Calculations on GaScN₂ in R3̄m with DFT (PBE) yield a calculated smallest direct gap of 2.910 eV.
With r2SCAN+rVV10, we obtain for PuAsTe in P4/nmm a magnetic moment of 0.00 μB/atom.
With DFT (LDA), we obtain for ZrV2C3 in I4/mmm a formation energy of -0.45 eV/atom.
Calculations on NaSnP in P63mc with optB86b-vdW yield a density of 3.76 g/cm³ and an energy above competing phases of -38 meV/atom.
With PBE+D3(BJ), we obtain for Ge₄SSe₇ in C2 an electron effective mass of 1.21 m_e.
Calculations on zinc imide in P4/nmm with hybrid DFT (HSE06) yield a calculated band gap of 2.37 eV.
Calculations on AuNaK in Pnma with DFT (r2SCAN) yield a formation energy of -0.24 eV/atom.
With HSE06@PBE, we obtain for low-cristobalite aluminum orthophosphate a calculated smallest direct gap of 7.491 eV.